First-principles data

LaMo₂B₆ (Immm, no. 71) by r2SCAN => B–B nearest-neighbor distance 1.78 Å, nearest-neighbour Mo–B distance 2.26 Å, nearest-neighbour La–B distance 2.91 Å
Fr₂MnI₅ (I4mm, no. 107) by r²SCAN+U+rVV10 => nearest-neighbour Mn–I distance 2.74 Å, nearest-neighbour Fr–I distance 4.01 Å